formula & space group & method & result \\
\hline
NbP$_{2}$Se$_{6}$ & P1 & r2SCAN & Curie temperature 19 K; mean field temperature 25 K; Curie Weiss temperature 25 K; magnon bandwidth 20 meV; spin wave stiffness 94 meV Å²; exchange stiffness 0.16 pJ/m \\
Ba$_{4}$Ru$_{2}$WO$_{12}$ & R3m & r2SCAN & Curie temperature 86 K; mean field temperature 255 K; Curie Weiss temperature -391 K; magnon bandwidth 43 meV \\
Gd$_{2}$Cu$_{2}$O$_{2}$SeS & P4mm & r2SCAN & Curie temperature 2.2 K; mean field temperature 9.4 K; Curie Weiss temperature -25 K; magnon bandwidth 0.72 meV \\
Zn$_{2}$CrSbO$_{6}$ & P2$_{1}$/m & r²SCAN+U & Curie temperature 7.0 K; mean field temperature 23 K; Curie Weiss temperature 23 K; magnon bandwidth 7.7 meV \\
VPN$_{3}$ & Amm2 & r2SCAN & Curie temperature 114 K; mean field temperature 372 K; Curie Weiss temperature 372 K; magnon bandwidth 586 meV \\
NaLiMoF$_{6}$ & C2/c & r²SCAN+U & Curie temperature 0.53 K; mean field temperature 0.72 K; Curie Weiss temperature 0.72 K; magnon bandwidth 0.30 meV; spin wave stiffness 0.77 meV Å²; exchange stiffness 0.01 pJ/m \\
Mn(PO$_{4}$)F & P$\bar{1}$ & r²SCAN+U & Curie temperature 46 K; mean field temperature 67 K; Curie Weiss temperature 67 K; magnon bandwidth 23 meV; spin wave stiffness 32 meV Å²; exchange stiffness 0.50 pJ/m \\
AlCrO4 & Cmmm & r2SCAN & Curie temperature 115 K; mean field temperature 178 K; Curie Weiss temperature 178 K; magnon bandwidth 168 meV \\